First-principles data

When cubic ordered AlSb0.125As0.875 [F-43m] is calculated with r2SCAN, the me* is 0.29 m₀.
When BiScSeTe2 [R-3m] is calculated with rVV10, the me* is 0.14 m₀.
We ran r2SCAN on tetragonal PbO2 (lead dioxide) [I4/m] and found that its me* is 0.30 m₀.
When monoclinic Ba2Ti6O11N2 [C2/m] is calculated with r2SCAN, the me* is 4.40 m₀.
When trigonal SrCaMgBr6 [P-31c] is calculated with r2SCAN+rVV10, the me* is 0.35 m₀.
We ran r2SCAN+rVV10 on rhombohedral Ca4MgSe5 [R-3m] and found that its me* is 0.45 m₀.
When rhombohedral PdN2O2 [R-3m] is calculated with r2SCAN+rVV10, the me* is 2.80 m₀.
We ran HSE06 on tetragonal BiGaO2S [P4mm] and found that its me* is 0.31 m₀.
When Sr2TaNbN2O4 [P4cc] (at 5 GPa) is calculated with PBEsol, the me* is 0.52 m₀.
When trigonal Bi4VTe7 [P-3m1] is calculated with r2SCAN+rVV10, the me* is 0.31 m₀.
When monoclinic LiAlB2O5 [C2/c] is calculated with r2SCAN, the me* is 0.59 m₀.
When triclinic C6H4ClNO2 [P-1] (at 3 GPa) is calculated with rVV10, the me* is 1.17 m₀.
We ran r2SCAN+U on cubic Er2V2O7 [Fd-3m] and found that its me* is 0.60 m₀.
We ran r2SCAN on orthorhombic LaGaO3 (lanthanum gallate) [Imma] and found that its me* is 0.45 m₀.
When PbCdSSe [P3m1] is calculated with mBJ, the me* is 0.30 m₀.
When orthorhombic C6H4BrN3 [Fdd2] is calculated with rVV10 (remark: doubtful), the me* is 1.26 m₀.